Ca$_{5}$Ge$_{3}$H in I4/mcm, #140 was studied in DFT-r2SCAN, where its net moment equals 0.91 μB/formula unit.
Within DFT-r2SCAN, FeB-type TiSi in Pnma, #62 is found to have a net moment of 0.00 μB/formula unit.
Within DFT-r2SCAN, Ga$_{6}$Fe$_{6}$Mn in Immm, #71 is found to have a net moment of 17.01 μB/formula unit.
Within r²SCAN+rVV10, AuW$_{2}$P$_{3}$ in P$\bar{6}$m2, #187 is found to have a net moment of 0.00 μB/formula unit.
Within DFT-PBEsol, Pd$_{2}$Ni$_{3}$ in R$\bar{3}$m, #166 is found to have a net moment of 2.73 μB/formula unit.
Within DFT-r2SCAN, Mn2Pt2Si in I4/mmm is found to have a net moment of 0.00 μB/formula unit.
InSI in Pnma, #62 was studied in r²SCAN+rVV10, where its net moment equals 0.00 μB/formula unit.
Fe$_{3}$Ge in Pm$\bar{3}$n, #223 was studied in SCAN, where its net moment equals 7.99 μB/formula unit.